First-principles data

Compound, Symmetry, Method, Result
3R-copper(I) gallium oxide, -, RPA@r2SCAN, formation energy from the elements -1.58 eV atom⁻¹
TlSn2VBr8, P-1, hybrid DFT (HSE06), calculated band gap E_g 2.03 eV